## Rh (001) coating on Sr-terminated SrZrO3 (101)
r²SCAN+rVV10 results
remark: this method failed a lab check: a work of adhesion's change between two substrates
interface separation energy: 1.43 J m-2
effective work of adhesion min(W_sep, 2γ_metal): 1.43 J m-2
θc: 122 deg

## V(110) on LaAlO3(10−14) (rhombohedral perovskite structure)
r²SCAN+rVV10 results
remark: this method failed a lab check: a work of adhesion's change between two substrates
interface separation energy: 2.38 J m-2
effective work of adhesion min(W_sep, 2γ_metal): 2.38 J m-2
θc: 101 deg

## tetragonal Ta3B2 (110) on top of orthorhombic NdGaO3 (100)
r²SCAN+rVV10 results
remark: this method failed a lab check: work of separation
work of separation per unit area: 3.02 J m-2

## bilayer Nb2AgSe4
r²SCAN+rVV10 results
remark: this method failed a lab check: work of separation
separation energy per unit area: 0.409 J m-2

## Im-3m W(110) on I4/mmm BaO2(001)
r²SCAN+rVV10 results
remark: this method failed a lab check: work of separation
work of separation per unit area: 4.52 J m-2

## rock-salt MgO (100) on top of orthorhombic Cs2Se3 (010)
r²SCAN+rVV10 results
work of separation per unit area: 0.335 J m-2
minimum distance across the interface d_min: 3.05 angstrom
interfacial dipole shift: 1.19 eV

## P-3m1 La2O2S(01-11) on Pmn21 Cu2CdGeS4(010)
r²SCAN+rVV10 results
work of separation per unit area: 0.47 J m-2
minimum distance across the interface d_min: 2.02 angstrom
interfacial dipole shift: -0.82 eV

## bilayer CuTe2I
r²SCAN+rVV10 results
separation energy per unit area: 0.306 J m-2
shear stiffness per unit area: 21.1 GPa/nm
interlayer gap between outermost atomic planes: 2.546 angstrom